{"compound": "norsethite BaMgC₂O₆", "space_group": "#167", "system": "Mg-on-Ba antisite (MgBa)", "method": "r2SCAN with HSE06 band edges", "remark": "further charges may be stable", "zero-phonon line (ZPL) for electron capture at q = +1 [eV]": 5.20, "reorganization energy for electron capture by the q = +1 defect [eV]": 1.62, "mean phonon energy ħω for electron capture at q = +1 [meV]": 85, "classical energy barrier to non-radiative electron capture by the defect in charge state +1 [eV]": 1.97, "peak emission energy E_em for electron capture at charge +1 (if radiative) [eV]": 3.58, "300 K emission peak width (FWHM) for capture of a CBM electron by the +1 charge state [eV]": 0.91}
{"compound": "ZnAgYLa", "space_group": "#216", "method": "SOGGA", "lowest optical phonon frequency at Γ (imaginary shown as negative) [cm^-1]": 77.00}
{"compound": "tetragonal ZrF₄", "method": "DFT (r2SCAN)", "bulk modulus B_0 [GPa]": 106}
{"compound": "ZrRhCu2", "space_group": "I-4m2", "method": "DFT (r2SCAN)", "shortest Rh–Cu bond length [Å]": 2.73, "shortest Zr–Cu bond length [Å]": 2.73}
{"compound": "CdYbBaSbP", "space_group": "#36", "method": "r2SCAN+rVV10", "plasma energy ħω_p [eV]": 0.60, "root-mean-square Fermi velocity [×10⁵ m/s]": 1.80, "ρλ [×10⁻¹⁶ Ω m²]": 365, "minimum plasma frequency [eV]": 0.33, "maximum Drude plasma frequency [eV]": 0.90, "ρ × λ (best axis) [×10⁻¹⁶ Ω m²]": 189}
{"compound": "PON", "space_group": "#9", "method": "r2SCAN shifted to the HSE06 gap", "energy at which direct absorption first reaches 1 per micrometre [eV]": 7.28, "calculated absorption edge offset above E_g [eV]": 0.57, "energy at which direct absorption first reaches 10 per micrometre [eV]": 7.38, "direct optical absorption coefficient α at λ = 589 nm [per μm]": 0.00, "η_max of an ideal 0.5 μm thick solar cell (direct transitions only) [%]": 0.0}
{"compound": "Bi8Se3", "space_group": "R-3m", "method": "Meep, on r2SCAN+D4", "wire-grid polarizer extinction ratio at 193 nm [dB]": 4.1, "wire grid polarizer transmission (193 nm) [%]": 17}
{"compound": "ZnMg₄Sr", "space_group": "#51", "method": "DFT (r2SCAN)", "single-crystal elastic constant C11 [GPa]": 43.8, "single-crystal elastic constant C12 [GPa]": 34.9, "single-crystal elastic constant C13 [GPa]": 20.9, "single-crystal elastic constant C22 [GPa]": 47.7, "single-crystal elastic constant C23 [GPa]": 26.3, "single-crystal elastic constant C33 [GPa]": 51.3}
{"compound": "KPS", "space_group": "#11", "method": "SevenNet-0 (machine-learned potential)", "atomic volume [A^3/atom]": 29.1}
{"compound": "Cu₅Rh", "system": "thin film exposing the (010) face, roughly 7 Å in thickness, outermost Cu sites occupied by Ni", "method": "DFT-PBEsol", "near-Fermi-level density of states (DOS, window half-width ≈ 0.2 eV) [states/eV per atom]": 1.435, "DOS spin polarization near E_F [%]": -59.93, "maximum local spin moment [μ_B]": 0.722}
{"compound": "La2Ni4Ga3Ge", "space_group": "P-4m2", "method": "DFT (r2SCAN)", "shortest Ni–Ga bond length [Å]": 2.41, "shortest Ni–Ge bond length [Å]": 2.44, "shortest La–Ni bond length [Å]": 3.19}
{"compound": "ZrOTe", "space_group": "#129", "system": "for T = 600 K", "method": "r2SCAN+rVV10", "median speed of the phonons responsible for heat conduction along the easiest heat-flow direction [km s⁻¹]": 2.5, "τ_median of heat carriers along the axis of largest κ [ps]": 6.3}
{"compound": "La₂BC₂", "space_group": "#139", "method": "DFT (r2SCAN)", "absorption cross section per unit volume of a small sphere in water from 400 to 700 nm [μm²/μm³]": 13, "absorption cross section per unit volume of a small sphere in water from 700 to 1350 nm [μm²/μm³]": 18}
{"compound": "(111̄) Ba₃Si₂As₄ surface", "space_group": "#15", "system": "top layer Ba, then As", "method": "r2SCAN+rVV10", "γ_surf [J m⁻²]": 0.71}
{"compound": "Np₂C₃", "space_group": "#220", "system": "XPS Np 4f signal, reference: NpN without moments, in space group 225", "method": "DFT (r2SCAN)", "core-level shift [eV]": -1.35, "initial-state CLS [eV]": -1.74, "final-state part of the XPS binding energy shift [eV]": 0.39}
{"compound": "ordered ZnSiSb₀.₅As₁.₅", "space_group": "#5", "system": "O replacing Sb (OSb), at the chemical potential limit most favorable to the defect", "method": "r2SCAN with HSE06 band edges", "formation energy at the VBM for charge state +1 [eV]": 1.67, "formation energy at the VBM for charge state 0 [eV]": 2.85, "formation energy at the VBM for charge state -1 [eV]": 3.44}